First-principles data

Crystal  Space group  Case  Functional  Remark  Result
lithium calcium platinum germanide (LiCa2Pt4Ge3)  P-4m2  -  r2SCAN meta-GGA  -  E_hull 0.0 meV per atom; cohesion energy 4.88 eV atom⁻¹; DOS(EF) 0.51 per eV per atom; Sommerfeld constant without mass enhancement 12.1 mJ/(mol K²); crystal density 9.86 g/cc; formation enthalpy with spin-orbit coupling -0.850 eV atom⁻¹
scandium niobium carbide (ScNb5C3)  C2/m  -  r2SCAN meta-GGA  -  E_hull 72 meV per atom; cohesion energy 7.08 eV atom⁻¹; DOS(EF) 0.40 per eV per atom; Sommerfeld constant without mass enhancement 8.37 mJ/(mol K²); crystal density 6.92 g/cc
Ti4Pd15Au  P4/mmm  -  r2SCAN meta-GGA  -  E_hull 0.0 meV per atom; cohesion energy 4.75 eV atom⁻¹; DOS(EF) 0.28 per eV per atom; Sommerfeld constant without mass enhancement 13.2 mJ/(mol K²); crystal density 11.03 g/cc; formation enthalpy with spin-orbit coupling -0.566 eV atom⁻¹
Ge3P4  P-43m  -  GGA-PBEsol  -  lowest optical-branch frequency at the BZ center (negative for an imaginary mode) 95.24 cm-1; mean linear thermal expansivity at room temperature 5.220 ×10⁻⁶ K⁻¹; Grüneisen parameter at room temperature 0.507; Cp(300 K) 155.19 J/(mol K); entropy at 298.15 K 191.52 J/(mol K)
Nb8Re intermetallic  I4/mmm  pressure: 8 GPa  PBEsol+DMFT  -  electronic specific heat coefficient Cel/T 25.416 mJ/(mol K²)
Mg2Pd4Au3 intermetallic  C2/m  -  r2SCAN meta-GGA  -  E_hull 32 meV per atom; cohesion energy 3.82 eV atom⁻¹; DOS(EF) 0.27 per eV per atom; Sommerfeld constant without mass enhancement 5.85 mJ/(mol K²); crystal density 12.24 g/cc; formation enthalpy with spin-orbit coupling -0.476 eV atom⁻¹
LaRhAgGa2 intermetallic  P4/nmm  -  r2SCAN meta-GGA  -  E_hull 49 meV per atom; cohesion energy 4.23 eV atom⁻¹; DOS(EF) 0.51 per eV per atom; Sommerfeld constant without mass enhancement 6.00 mJ/(mol K²); crystal density 8.11 g/cc
Cu2MnInSe4  I-42m  -  r2SCAN meta-GGA  -  E_hull 10 meV per atom; cohesion energy 3.50 eV atom⁻¹; DOS(EF) 0.40 per eV per atom; Sommerfeld constant without mass enhancement 7.60 mJ/(mol K²); crystal density 5.44 g/cc
PdAl2-based alloy with site fractions of 1/7 Au on the Pd sublattice and 4/14 Sb on the Al sublattice  -  -  r2SCAN meta-GGA  it fails the test of stability  volume change relative to the constituent elements 0.735 %; formation enthalpy -0.511 eV/atom; energy with respect to the most stable combination of other phases 0.15 eV/atom
Co4Ag intermetallic  R-3m  -  PBEsol+DMFT  -  electronic specific heat coefficient Cel/T 71.35 mJ/(mol K²)
amorphous Hf67Sc28Al5 oxynitride with 50% N  -  -  r²SCAN+rVV10  a learned potential made the glass  vibrational entropy at room temperature 2.39 k_B per atom; E_ZPE 68.7 meV per atom
manganese zirconium telluride (MnZrTe3)  P2_1/m  -  r²SCAN+rVV10  -  vibrational entropy at 50 K 28.0 J/(mol K); vibrational entropy at 100 K 81.0 J/(mol K); vibrational entropy at 200 K 155.5 J/(mol K); vibrational entropy at 298 K 203.0 J/(mol K); vibrational entropy at 600 K 289.0 J/(mol K); vibrational entropy at 1000 K 352.5 J/(mol K)
TiTa2C3  Immm  -  r2SCAN meta-GGA  -  heat capacity per unit mass at room temperature 0.249 J/(g K); electronic heat capacity 1.2 J/(mol K)
cobalt nickel silicide (Co7NiSi16)  Fm-3m  -  r2SCAN meta-GGA  -  E_hull 0.0 meV per atom; cohesion energy 5.10 eV atom⁻¹; DOS(EF) 0.31 per eV per atom; Sommerfeld constant without mass enhancement 17.5 mJ/(mol K²); crystal density 5.08 g/cc
HoMn2  Fd-3m  -  PBEsol+DMFT  -  electronic specific heat coefficient Cel/T 27.375 mJ/(mol K²)
CuNpPO  P4/nmm  -  r²SCAN, harmonic, at constant volume  -  molar heat capacity at constant volume at 298 K (harmonic, r²SCAN) 88.4 J/(mol K)
V4W intermetallic  I4/m  -  PBEsol+DMFT  -  electronic specific heat coefficient Cel/T 19.980 mJ/(mol K²)
Mg4Pd2Ag3 intermetallic  P-3m1  -  r2SCAN meta-GGA  -  E_hull 38 meV per atom; cohesion energy 3.01 eV atom⁻¹; DOS(EF) 0.33 per eV per atom; Sommerfeld constant without mass enhancement 6.93 mJ/(mol K²); crystal density 6.91 g/cc
LaNiSn2 intermetallic  Cmcm  -  PBEsol+DMFT  -  electronic specific heat coefficient Cel/T 5.148 mJ/(mol K²)
B1 scandium arsenide (ScAs)  -  at: L  r²SCAN, harmonic, at constant volume  -  molar heat capacity at constant volume at 298 K (harmonic, r²SCAN) 46.4 J/(mol K)
InSbS3  Pnma  -  r²SCAN+rVV10  -  vibrational entropy at 50 K 24.5 J/(mol K); vibrational entropy at 100 K 61.0 J/(mol K); vibrational entropy at 200 K 124.0 J/(mol K); vibrational entropy at 298 K 168.0 J/(mol K); vibrational entropy at 600 K 252.0 J/(mol K); vibrational entropy at 1000 K 314.5 J/(mol K)
scandium chromium vanadium oxide (ScCrV2O6)  P1  -  r²SCAN+U  -  vibrational entropy at 50 K 3 J/(mol K); vibrational entropy at 100 K 23 J/(mol K); vibrational entropy at 200 K 88 J/(mol K); vibrational entropy at 298 K 152 J/(mol K); vibrational entropy at 600 K 300 J/(mol K); vibrational entropy at 1000 K 421 J/(mol K)
titanium zirconium tantalum nitride (TiZrTa2N4)  Pmm2  -  PBEsol+DMFT  -  electronic specific heat coefficient Cel/T 6.448 mJ/(mol K²)
calcium iron rhodium phosphide (CaFeRhP2)  F222  ordered variant in I-4m2  PBEsol+DMFT  -  electronic specific heat coefficient Cel/T 10.465 mJ/(mol K²)